1. monoclinic Ca2O7Ta2 [C2/m], missing calcium atom (VCa): r²SCAN with HSE06 band edges ZPL (e⁻ capture at q = -1) 4.28 eV, lattice reorganization energy λ (e⁻ capture, initial q = -1) 1.51 eV, avg. phonon energy (e⁻ capture at q = -1) 60 meV, lower bound on the electron–phonon coupling strength (Huang–Rhys S) for electron capture at defect charge -1 25.1, classical ΔE_b for nonradiative electron capture at charge -1 1.27 eV, emission maximum assuming radiative electron capture by a center of charge -1 2.77 eV
2. wurtzite CSi, boron-for-carbon substitution (BC): r²SCAN with HSE06 band edges ZPL (e⁻ capture at q = 0) 2.34 eV, lattice reorganization energy λ (e⁻ capture, initial q = 0) 0.24 eV, avg. phonon energy (e⁻ capture at q = 0) 86 meV, lower bound on the electron–phonon coupling strength (Huang–Rhys S) for electron capture at defect charge 0 2.7, classical ΔE_b for nonradiative electron capture at charge 0 4.66 eV, emission maximum assuming radiative electron capture by a center of charge 0 2.10 eV
3. wolframite-type InNbO4, fluorine-for-oxygen substitution (FO), Wyckoff position 4g (0.24, 0.12, 0.6): DFT-HSE06 (remark: further charges may be stable) 0–0 transition energy for hole capture starting from charge state 0 4.06 eV, relaxation energy for hole capture in charge state 0 1.01 eV, average vibrational quantum for hole capture by a center of charge 0 78 meV, Huang–Rhys factor (lower bound) for hole capture in the 0 charge state 13.0, classical nonradiative hole-trapping barrier (defect charge 0 before capture) 2.31 eV, PL band maximum ħω_max for radiative capture of a VBM hole in charge state 0 3.05 eV
4. wurtzite AlN, antimony-for-aluminum substitution (SbAl): r²SCAN with HSE06 band edges 0–0 transition energy for hole capture starting from charge state +1 3.20 eV, relaxation energy for hole capture in charge state +1 0.87 eV, average vibrational quantum for hole capture by a center of charge +1 78 meV, Huang–Rhys factor (lower bound) for hole capture in the +1 charge state 11.2, classical nonradiative hole-trapping barrier (defect charge +1 before capture) 1.55 eV, PL band maximum ħω_max for radiative capture of a VBM hole in charge state +1 2.33 eV
5. Ca3Ge2As4 [P21/c], Ge vacancy, site 4e at 0.21 0.63 0.03: r²SCAN with HSE06 band edges (remark: further charges may be stable) ZPL (e⁻ capture at q = -2) 0.74 eV, lattice reorganization energy λ (e⁻ capture, initial q = -2) 0.22 eV, avg. phonon energy (e⁻ capture at q = -2) 22 meV, lower bound on the electron–phonon coupling strength (Huang–Rhys S) for electron capture at defect charge -2 9.7, classical ΔE_b for nonradiative electron capture at charge -2 0.32 eV, emission maximum assuming radiative electron capture by a center of charge -2 0.52 eV
6. ferroelectric LiNbO3 [R3c], tungsten-for-niobium substitution (WNb): r²SCAN with HSE06 band edges 0–0 transition energy for hole capture starting from charge state 0 4.24 eV, relaxation energy for hole capture in charge state 0 0.64 eV, average vibrational quantum for hole capture by a center of charge 0 64 meV, Huang–Rhys factor (lower bound) for hole capture in the 0 charge state 10.0, classical nonradiative hole-trapping barrier (defect charge 0 before capture) 5.11 eV, PL band maximum ħω_max for radiative capture of a VBM hole in charge state 0 3.61 eV
7. GeAsSe [Pnna], As vacancy: DD-RSH-CAM ZPL (e⁻ capture at q = 0) 1.42 eV, avg. phonon energy (e⁻ capture at q = 0) 17 meV
8. tetragonal CaO6Sr2W, niobium-for-tungsten substitution (NbW): r²SCAN with HSE06 band edges (remark: The perfect crystal gains by a distortion that a defect or a carrier set off in another calculation, so it is probably unstable at 0 K, and these numbers are for the undistorted form) ZPL (e⁻ capture at q = 0) 3.10 eV, lattice reorganization energy λ (e⁻ capture, initial q = 0) 1.12 eV, avg. phonon energy (e⁻ capture at q = 0) 60 meV, classical ΔE_b for nonradiative electron capture at charge 0 0.88 eV, emission maximum assuming radiative electron capture by a center of charge 0 1.99 eV, PL band width W(300 K) for electron capture by the 0 state 0.67 eV
9. monoclinic AcBi3S6 [P21/m], sulfur self-interstitial (S_i): r²SCAN+rVV10 with HSE06 band edges (remark: further charges may be stable) ZPL (e⁻ capture at q = +3) 1.72 eV, lattice reorganization energy λ (e⁻ capture, initial q = +3) 0.27 eV, avg. phonon energy (e⁻ capture at q = +3) 30 meV, lower bound on the electron–phonon coupling strength (Huang–Rhys S) for electron capture at defect charge +3 9.0, classical ΔE_b for nonradiative electron capture at charge +3 1.92 eV, emission maximum assuming radiative electron capture by a center of charge +3 1.45 eV
10. post-perovskite MgGeO3 [Cmcm], N on O's site, site 8f at 0 0.37 0.56: r²SCAN with HSE06 band edges 0–0 transition energy for hole capture starting from charge state -1 2.72 eV, relaxation energy for hole capture in charge state -1 1.39 eV, average vibrational quantum for hole capture by a center of charge -1 60 meV, Huang–Rhys factor (lower bound) for hole capture in the -1 charge state 23.3, classical nonradiative hole-trapping barrier (defect charge -1 before capture) 0.32 eV, PL band maximum ħω_max for radiative capture of a VBM hole in charge state -1 1.33 eV
11. β-MgMoO4 [C2/m], niobium-for-molybdenum substitution (NbMo), 4i position, fractional coordinates 0.27, 0, 0.91: r²SCAN with HSE06 band edges ZPL (e⁻ capture at q = 0) 3.17 eV, lattice reorganization energy λ (e⁻ capture, initial q = 0) 0.88 eV, avg. phonon energy (e⁻ capture at q = 0) 67 meV, lower bound on the electron–phonon coupling strength (Huang–Rhys S) for electron capture at defect charge 0 13.1, classical ΔE_b for nonradiative electron capture at charge 0 1.50 eV, emission maximum assuming radiative electron capture by a center of charge 0 2.30 eV
12. trigonal O6SbScTi [P-31c], niobium-for-titanium substitution (NbTi): r²SCAN with HSE06 band edges 0–0 transition energy for hole capture starting from charge state 0 3.68 eV, relaxation energy for hole capture in charge state 0 0.82 eV, average vibrational quantum for hole capture by a center of charge 0 77 meV, Huang–Rhys factor (lower bound) for hole capture in the 0 charge state 10.7, classical nonradiative hole-trapping barrier (defect charge 0 before capture) 2.47 eV, PL band maximum ħω_max for radiative capture of a VBM hole in charge state 0 2.85 eV
13. monoclinic Al2As3In [Cc], arsenic antisite on the indium site (AsIn): r²SCAN+rVV10 with HSE06 band edges ZPL (e⁻ capture at q = +1) 1.18 eV, lattice reorganization energy λ (e⁻ capture, initial q = +1) 0.19 eV, avg. phonon energy (e⁻ capture at q = +1) 29 meV, lower bound on the electron–phonon coupling strength (Huang–Rhys S) for electron capture at defect charge +1 6.7, classical ΔE_b for nonradiative electron capture at charge +1 1.24 eV, emission maximum assuming radiative electron capture by a center of charge +1 0.98 eV